First-principles data

At the HSE06+SOC level, holes in Sc2O2S (space group P-3m1) shows a highest power factor over relaxation time (300 K) of 15 ×10¹⁰ W/(m K² s), a highest power factor over relaxation time (600 K) of 34 ×10¹⁰ W/(m K² s) and a highest power factor over relaxation time (900 K) of 51 ×10¹⁰ W/(m K² s).
According to r2SCAN+SOC, hole transport in ScTiSbO$_{6}$ (space group P$\bar{3}$1c, no. 163) has a highest power factor over relaxation time (300 K) of 26 ×10¹⁰ W/(m K² s), a highest power factor over relaxation time (600 K) of 42 ×10¹⁰ W/(m K² s) and a highest power factor over relaxation time (900 K) of 45 ×10¹⁰ W/(m K² s).
At the HSE06+SOC level, conduction-band electrons in MgCdZn$_{2}$Se$_{4}$ (space group I$\bar{4}$2m, no. 121) shows a highest power factor over relaxation time (300 K) of 1.6 ×10¹⁰ W/(m K² s), a highest power factor over relaxation time (600 K) of 4.3 ×10¹⁰ W/(m K² s) and a highest power factor over relaxation time (900 K) of 7.8 ×10¹⁰ W/(m K² s).
According to HSE06+SOC, hole transport in Ba$_{2}$WO$_{5}$ (space group Pnma, no. 62) (remark: The holes are so heavy that they may hop rather than move in bands, which the calculation assumes) has a highest power factor over relaxation time (300 K) of 12 ×10¹⁰ W/(m K² s), a highest power factor over relaxation time (600 K) of 13 ×10¹⁰ W/(m K² s) and a highest power factor over relaxation time (900 K) of 13 ×10¹⁰ W/(m K² s).
According to HSE06+SOC, hole transport in Cs$_{2}$LiVO$_{4}$ (space group Cmc2$_{1}$, no. 36) (remark: The holes are so heavy that they may hop rather than move in bands, which the calculation assumes) has a highest power factor over relaxation time (300 K) of 11 ×10¹⁰ W/(m K² s), a highest power factor over relaxation time (600 K) of 12 ×10¹⁰ W/(m K² s) and a highest power factor over relaxation time (900 K) of 11 ×10¹⁰ W/(m K² s).
According to r2SCAN+SOC, hole transport in ZnIn$_{2}$Te$_{4}$ (space group P$\bar{4}$2m, no. 111) (remark: The undoped crystal's own electrons and holes change the coefficient by 10 μV/K or more up to 10¹⁸ per cm³ at 900 K, and the second set's often at heavier doping and lower temperature too. Those values hang on the gap, and on giving electrons and holes the same relaxation time. r2SCAN usually makes a gap too narrow. HSE06 gives these bands a gap of 1.23 eV) has a highest power factor over relaxation time (300 K) of 6.1 ×10¹⁰ W/(m K² s), a highest power factor over relaxation time (600 K) of 22 ×10¹⁰ W/(m K² s) and a highest power factor over relaxation time (900 K) of 42 ×10¹⁰ W/(m K² s).
At the r2SCAN+SOC level, conduction-band electrons in Zn$_{2}$Sn$_{2}$SbP$_{3}$ (space group C2, no. 5) (remark: The undoped crystal's own electrons and holes change the coefficient by 10 μV/K or more up to 10¹⁸ per cm³ at 900 K, and the second set's often at heavier doping and lower temperature too. Those values hang on the gap, and on giving electrons and holes the same relaxation time. r2SCAN usually makes a gap too narrow. HSE06 gives these bands a gap of 1.00 eV) shows a highest power factor over relaxation time (300 K) of 11 ×10¹⁰ W/(m K² s), a highest power factor over relaxation time (600 K) of 41 ×10¹⁰ W/(m K² s) and a highest power factor over relaxation time (900 K) of 76 ×10¹⁰ W/(m K² s).
At the HSE06+SOC level, conduction-band electrons in Ag$_{5}$(PO$_{4}$)Te (space group P4/nmm, no. 129) shows a highest power factor over relaxation time (300 K) of 2.2 ×10¹⁰ W/(m K² s), a highest power factor over relaxation time (600 K) of 6.3 ×10¹⁰ W/(m K² s) and a highest power factor over relaxation time (900 K) of 11 ×10¹⁰ W/(m K² s).
According to HSE06+SOC, hole transport in MgSb$_{2}$Te$_{4}$ (space group R$\bar{3}$m, no. 166) has a highest power factor over relaxation time (300 K) of 6.9 ×10¹⁰ W/(m K² s), a highest power factor over relaxation time (600 K) of 28 ×10¹⁰ W/(m K² s) and a highest power factor over relaxation time (900 K) of 54 ×10¹⁰ W/(m K² s).
At the r2SCAN+SOC level, conduction-band electrons in LaTiO$_{2}$N (space group I2$_{1}$2$_{1}$2$_{1}$, no. 24) shows a highest power factor over relaxation time (300 K) of 27 ×10¹⁰ W/(m K² s), a highest power factor over relaxation time (600 K) of 66 ×10¹⁰ W/(m K² s) and a highest power factor over relaxation time (900 K) of 99 ×10¹⁰ W/(m K² s).
At the r2SCAN+SOC level, hole transport in Ba$_{2}$La$_{3}$Si$_{3}$O$_{12}$F (space group P6$_{3}$/m, no. 176) (remark: The holes are so heavy that they may hop rather than move in bands, which the calculation assumes) shows a highest power factor over relaxation time (900 K) of 9.0 ×10¹⁰ W/(m K² s).
At the HSE06+SOC level, hole transport in sellaite (MgF$_{2}$) shows a highest power factor over relaxation time (300 K) of 6.7 ×10¹⁰ W/(m K² s), a highest power factor over relaxation time (600 K) of 19 ×10¹⁰ W/(m K² s) and a highest power factor over relaxation time (900 K) of 33 ×10¹⁰ W/(m K² s).
At the HSE06+SOC level, hole transport in Ir$_{6}$Sn$_{5}$B$_{2}$ (space group P$\bar{6}$2m, no. 189) shows a highest power factor over relaxation time (300 K) of 1.4 ×10¹⁰ W/(m K² s), a highest power factor over relaxation time (600 K) of 2.7 ×10¹⁰ W/(m K² s) and a highest power factor over relaxation time (900 K) of 3.7 ×10¹⁰ W/(m K² s).
At the HSE06+SOC level, conduction-band electrons in Ge$_{7}$Si$_{25}$ (space group P1, no. 1) shows a highest power factor over relaxation time (300 K) of 14 ×10¹⁰ W/(m K² s), a highest power factor over relaxation time (600 K) of 34 ×10¹⁰ W/(m K² s) and a highest power factor over relaxation time (900 K) of 56 ×10¹⁰ W/(m K² s).
At the HSE06+SOC level, hole transport in NaAl(CO$_{3}$)(OH)$_{2}$ (space group Imma, no. 74) (remark: The holes are so heavy that they may hop rather than move in bands, which the calculation assumes) shows a highest power factor over relaxation time (300 K) of 10 ×10¹⁰ W/(m K² s), a highest power factor over relaxation time (600 K) of 12 ×10¹⁰ W/(m K² s) and a highest power factor over relaxation time (900 K) of 10 ×10¹⁰ W/(m K² s).
At the HSE06+SOC level, conduction-band electrons in Ba$_{2}$Pd(PO$_{4}$)$_{2}$ (space group C2/m, no. 12) shows a highest power factor over relaxation time (300 K) of 19 ×10¹⁰ W/(m K² s), a highest power factor over relaxation time (600 K) of 26 ×10¹⁰ W/(m K² s) and a highest power factor over relaxation time (900 K) of 30 ×10¹⁰ W/(m K² s).